Within LDA, orthorhombic germanium selenide is found to have a volume of the unit cell (Z = 4) of 171.0 Å³. Al4TeSSe2 (P3m1) was studied in MACE-MPA-0+D3(BJ) (machine-learned potential), where its volume of the unit cell equals 201.7 Å³ and its number of atoms in the cell equals 8. Within r²SCAN, Zn2Co3ReAsS7 (P-43m, cubic) is found to have a volume of the unit cell (Z = 4) of 912.2 Å³ and a volume per atom of 16.29 Å³. Within r²SCAN, Sr2AsH (R-3m, rhombohedral) is found to have a volume of the unit cell (hexagonal axes, 12 atoms) of 332.2 Å³. Within r²SCAN+rVV10, CdCoS2 (Pna2_1, orthorhombic) is found to have a volume of the unit cell (Z = 4) of 339.2 Å³ and a volume per atom of 21.20 Å³. NbAlC (P4/nmm, tetragonal) was studied in PBEsol, where its volume of the unit cell (Z = 2) equals 78.48 Å³ and its volume per atom equals 13.08 Å³. MoO (molybdenum monoxide) (P-1, triclinic) was studied in r²SCAN, where its volume of the unit cell equals 962.4 Å³ and its number of formula units Z equals 40. NaGdRe4O16·4H2O (P-4n2) was studied in r²SCAN, where its volume of the unit cell (68 atoms) equals 892.2 Å³ and its volume per atom equals 13.12 Å³. antifluorite lithium sulfide (Fm-3m, cubic) was studied in revPBE+D3, where its volume of the unit cell (12 atoms) equals 166.3 Å³. Within LDA, Hg5Se4Te (I-4m2, tetragonal) is found to have a volume of the unit cell of 584.7 Å³ and a number of formula units Z of 2. Hg4CdSe2Te3 (R3m) was studied in PBEsol, where its volume of the unit cell (hexagonal axes) equals 965.2 Å³ and its number of formula units Z equals 3. HfNbCP (P4/mmm, tetragonal) was studied in vdW-DF-cx, where its volume of the unit cell (Z = 1) equals 56.94 Å³. HfSnMoTe6 (P1, triclinic) was studied in r²SCAN+rVV10, where its volume of the unit cell (36 atoms) equals 1057 Å³ and its volume per atom equals 29.35 Å³. InCu3O2 (R-3m) was studied in r²SCAN, where its volume of the unit cell (hexagonal axes) equals 283.3 Å³, its number of atoms in the cell equals 18 and its volume per atom equals 15.74 Å³. WTeSe (C2/m) was studied in rev-vdW-DF2, where its volume of the unit cell equals 285.4 Å³ and its number of formula units Z equals 4. Within r²SCAN, Pt5Cu3P2 (I4/mmm, tetragonal) is found to have a volume of the unit cell (Z = 2) of 289.8 Å³. Li4PtH4 (I4/m, tetragonal) was studied in r²SCAN+rVV10, where its volume of the unit cell equals 162.9 Å³, its number of formula units Z equals 2 and its volume per atom equals 9.050 Å³. TbMoFe11 (Imm2, orthorhombic) was studied in r²SCAN, where its volume of the unit cell (Z = 2) equals 347.9 Å³. Within r²SCAN, Ba2Sc2Se5 (C2/c, monoclinic) is found to have a volume of the unit cell (36 atoms) of 1073 Å³. Within PBEsol, TaMoN (P4/nmm, tetragonal) is found to have a volume of the unit cell (Z = 2) of 72.99 Å³ and a volume per atom of 12.16 Å³. Cs4AuBr3 (Cmmm, orthorhombic) was studied in GAM, where its volume of the unit cell (Z = 2) equals 825.4 Å³. Within r²SCAN, Ga2Zr7N7 (P4/nmm, tetragonal) is found to have a volume of the unit cell (32 atoms) of 418.9 Å³. Within r²SCAN+U, Mn2WMoO6 (P1, triclinic) is found to have a volume of the unit cell (10 atoms) of 118.1 Å³. YNiZn3 (P2_1/m, monoclinic) was studied in r²SCAN, where its volume of the unit cell (Z = 2) equals 167.1 Å³.